compound, space group, theory, remark, result
BiTh, #166, GGA-PBEsol, -, "unit cell volume (hexagonal axes, Z = 3) 179.4 Å³; volume per atom 29.90 Å³"
Cd2HgCl6, C2/m, PET-OMat-S+D3(BJ) (machine-learned potential), -, unit cell volume (Z = 2) 459.7 Å³
BeIr₂, #164, r2SCAN+rVV10, -, unit cell volume (3 atoms) 37.26 Å³
Au₄NaCs₃, #217, r²SCAN, -, unit cell volume 590.4 Å³; number of formula units Z 2
B1 SrS, -, r²SCAN, -, unit cell volume (8 atoms) 221.1 Å³
Ga₉Mo₂Ti, #69, vdW-DF3-opt1, -, unit cell volume 717.2 Å³; number of formula units Z 4
Fe4CoAl, P4/mmm, r²SCAN, -, unit cell volume 71.28 Å³; number of atoms in the cell 6; volume per atom 11.88 Å³
WNiCuAl, F-43m, LDA, -, unit cell volume 199.7 Å³; number of formula units Z 4
K3Sc(BO3)2, Pnnm, r2SCAN0, -, unit cell volume 318.5 Å³; number of atoms in the cell 24; volume per atom 13.27 Å³
Au₄Sb₄P₈IF₄₇, #1, HSE06+D3, -, unit cell volume (Z = 1) 1077 Å³
In4P3As, Pmm2, GFN1-xTB (tight binding), -, unit cell volume 215.4 Å³; number of formula units Z 1; volume per atom 26.92 Å³
montroydite (HgO), Pnma, PBEsol+D3(BJ), doubtful: it relaxed to a cell whose proportions differ from the given one's by over 8%, unit cell volume (8 atoms) 114.5 Å³
half-Heusler NiScSb, -, GGA-PBEsol, -, unit cell volume (Z = 4) 219.9 Å³; volume per atom 18.32 Å³
LuPrO₃, #62, r2SCAN+rVV10, -, unit cell volume 287.4 Å³; number of atoms in the cell 20
KGe₂H₃O₅, #1, HSE06, -, unit cell volume 165.5 Å³; number of atoms in the cell 11; volume per atom 15.04 Å³
In₈Te₂Se₃S₃, #156, LDA, -, unit cell volume 453.5 Å³; number of formula units Z 1
AgHS, #39, PET-OMat-S+D3(BJ) (machine-learned potential), -, unit cell volume 214.7 Å³; number of atoms in the cell 12
Nb₂Ti₂ZrN₅, #44, GGA-PBE, -, unit cell volume 212.3 Å³; number of atoms in the cell 20
Ag₂NbZr₃, #123, r2SCAN-L, -, unit cell volume (6 atoms) 122.7 Å³; volume per atom 20.46 Å³
hexagonal LiIO₃, -, PET-OMAD-S (machine-learned potential), -, unit cell volume 126.3 Å³; number of atoms in the cell 10; volume per atom 12.63 Å³
LaCo2Cu3, P6/mmm, r²SCAN, -, unit cell volume 271.8 Å³; number of formula units Z 3
BiBa₄Te₂Br, #139, MS-B86bl, -, unit cell volume 717.9 Å³; number of atoms in the cell 16
CrFeTeO₆, #102, r2SCAN+U, -, unit cell volume (18 atoms) 191.2 Å³; volume per atom 10.62 Å³
Au₂Co₇Y₃, #166, GGA-PBEsol, -, unit cell volume (hexagonal axes) 544.0 Å³; number of formula units Z 3